DFT results

According to r2SCAN, SrCaF4 (Pnma) has a unit cell volume of 330.7 Å³ and a number of formula units Z of 4.

According to PBE, orthorhombic ZrTaSi₂ (Cmmm, no. 65) has a unit cell volume of 135.3 Å³ and a number of atoms in the cell of 8.